Q: What does r2SCAN+rVV10 give for InPSe2S2 (-111) in P1, no. 1 (remark: from the mean of two faces 0.8 eV apart; about 0.4 eV more on a face of like energy)?
A: The surface ionisation potential from a semi-local functional is 6.31 eV and the surface χ (semilocal DFT) is 4.11 eV.

Q: What does r2SCAN+rVV10 give for a Th<sub>3</sub>AsN<sub>3</sub>(10-10) slab in R-3 (remark: about 0.8 eV more on a face of like energy)?
A: The surface ionisation potential from a semi-local functional is 2.82 eV and the surface χ (semilocal DFT) is 2.35 eV.